When FeSb₃P₄O₁₆ (space group Pm, #6) is calculated with r2SCAN+U, the density is 4.14 g/cm³.

We ran PET-OMat-S (machine-learned potential) on Hg₆S₂SeTe₃ (space group P3m1, #156) (remark: without LO-TO splitting) and found that its highest zone-center phonon frequency is 235 cm-1.

When ZrSeCl (space group Pmmn, #59) is calculated with r2SCAN+rVV10, the barrier to sliding is 2.42 meV/Å² and the barrier to sliding, at the harder gap if there are two is 2.42 meV/Å².

We ran r2SCAN on KIn(SeO3)2 (space group Pnma) (at 300 K) and found that its lattice thermal conductivity within one 100 nm grain (a) is 1.0 W/(m K), its lattice thermal conductivity within one 100 nm grain (b) is 2.2 W/(m K) and its lattice thermal conductivity within one 100 nm grain (c) is 0.97 W/(m K).